First-principles data

- beta1-trinickel silicide: revPBE total spin moment per formula unit 0.00 μB
- EuSiAs [Pnma, orthorhombic]: PBE+U (remark: another spin order may be lower) total spin moment 7.00 μB per formula unit
- KFeO3 [R3, rhombohedral]: M05-2X net magnetic moment per formula unit 0.00 μB
- CuAu-type NiPt: r2SCAN+SOC total spin moment per formula unit 1.21 μB
- monoclinic copper germanium sulphide [Cc, monoclinic]: PBE total spin moment 0.00 μB/formula unit
- Ba2MoO4 [I4/mmm, tetragonal]: r2SCAN+U total magnetic moment 0.00 μB/formula unit
- In2MoO5 [Cc]: r2SCAN magnetic moment 0.00 μB per formula unit
- Mn4Fe3Al [P4mm, tetragonal]: r2SCAN net magnetic moment 0.00 μB per formula unit
- Cd2FeGeO4 [P1, triclinic]: r2SCAN+U net moment per formula unit 0.00 μB
- KMnC4Sb [Immm, orthorhombic]: r2SCAN total magnetic moment 0.00 μB/formula unit
- Hf8PTe7Se32 [C2/m, monoclinic]: vdW-DF-cx magnetic moment 0.00 μB per formula unit
- NaInSnO4 [Pnma, orthorhombic]: r2SCAN total magnetic moment per formula unit 0.00 μB
- Fe4CuAl5 [P4/mmm, tetragonal]: r2SCAN total magnetic moment per formula unit 0.00 μB
- rutile chromium(IV) oxide [P42/mnm, tetragonal]: MS2 magnetic moment 2.00 μB/formula unit
- Pd5Si [C2/m]: r2SCAN magnetic moment 0.00 μB per formula unit
- CuBe4Zn3P5 [Imm2]: r2SCAN net moment 0.00 μB per formula unit